Calculated properties

At the r2SCAN meta-GGA level, tetragonal Ag5In2Mg (#139) shows an elastic stiffness constant C11 of 104 GPa, an elastic stiffness constant C12 of 65.6 GPa, an elastic stiffness constant C13 of 82.0 GPa, an elastic stiffness constant C33 of 84.1 GPa, an elastic stiffness constant C44 of 46.2 GPa and an elastic stiffness constant C66 of 35.2 GPa. At the r2SCAN meta-GGA level, trigonal Ba2O2SeTeZn2 (#156) shows an elastic stiffness constant C11 of 90.7 GPa, an elastic stiffness constant C12 of 45.3 GPa, an elastic stiffness constant C13 of 29.6 GPa, an elastic stiffness constant C33 of 74.8 GPa, an elastic stiffness constant C44 of 24.6 GPa and an elastic stiffness constant C14 of 1.6 GPa. According to r2SCAN meta-GGA, trigonal ordered AgIn0.5Ga0.5O2 (#164) has an elastic stiffness constant C11 of 198 GPa, an elastic stiffness constant C12 of 89.0 GPa, an elastic stiffness constant C13 of 85.4 GPa, an elastic stiffness constant C33 of 384 GPa, an elastic stiffness constant C44 of 10.6 GPa and an elastic stiffness constant C14 of -1.6 GPa. At the r2SCAN+rVV10 level, PS2 (P21) shows an elastic stiffness constant C11 of 29.1 GPa, an elastic stiffness constant C12 of 0.5 GPa, an elastic stiffness constant C13 of 14.3 GPa, an elastic stiffness constant C22 of 35.3 GPa, an elastic stiffness constant C23 of 5.4 GPa and an elastic stiffness constant C33 of 28.9 GPa. At the r2SCAN meta-GGA level, rhombohedral N2ScTa (#160) shows an elastic stiffness constant C11 of 565 GPa, an elastic stiffness constant C12 of 142 GPa, an elastic stiffness constant C13 of 124 GPa, an elastic stiffness constant C33 of 637 GPa, an elastic stiffness constant C44 of 163 GPa and an elastic stiffness constant C14 of -9.8 GPa. According to r2SCAN meta-GGA, monoclinic HfNZr3 (#8) has an elastic stiffness constant C46 of 0.3 GPa. According to r2SCAN meta-GGA, LiBO2 (P21/c) has an elastic stiffness constant C46 of 18.3 GPa. At the r2SCAN meta-GGA level, Ca8Ag2Ga (C2/m) shows an elastic stiffness constant C46 of 2.8 GPa. According to r2SCAN meta-GGA, monoclinic Al2CuY8 (#12) has an elastic stiffness constant C11 of 62.5 GPa, an elastic stiffness constant C12 of 38.5 GPa, an elastic stiffness constant C13 of 31.0 GPa, an elastic stiffness constant C22 of 91.0 GPa, an elastic stiffness constant C23 of 36.8 GPa and an elastic stiffness constant C33 of 72.9 GPa. At the r2SCAN+rVV10 level, SrLa2Se3 (P-3m1) shows an elastic stiffness constant C11 of 107 GPa, an elastic stiffness constant C12 of 34.5 GPa, an elastic stiffness constant C13 of 48.5 GPa, an elastic stiffness constant C33 of 94.1 GPa, an elastic stiffness constant C44 of 53.4 GPa and an elastic stiffness constant C14 of 22.9 GPa. According to r2SCAN+rVV10, triclinic C16H4N4Cl4 (#2) has an elastic stiffness constant C44 of 20.7 GPa, an elastic stiffness constant C55 of 11.3 GPa, an elastic stiffness constant C66 of 11.5 GPa, an elastic stiffness constant C14 of -4.7 GPa, an elastic stiffness constant C15 of -4.8 GPa and an elastic stiffness constant C16 of 5.8 GPa. At the r2SCAN meta-GGA level, Ca2AuGa5 (Cmcm) shows an elastic stiffness constant C44 of 33.0 GPa, an elastic stiffness constant C55 of 40.2 GPa and an elastic stiffness constant C66 of 30.8 GPa.